Computed values

r2SCAN run on Pt₅Zn₃ (space group R-3m) finished: volume of the conventional unit cell (hexagonal axes, 24 atoms) = 351.8 Å³, volume per atom = 14.66 Å³
PBEsol run on W₂GeSiO₈ (space group I-4) finished: unit cell volume = 242.4 Å³, number of atoms in the cell = 24
PBE run on hafnium(IV) silicate (space group I-4m2) finished: unit cell volume (12 atoms) = 136.9 Å³
r2SCAN run on Li₆ScGaN₄ (space group I2₁3) finished: cell volume V (96 atoms) = 933.1 Å³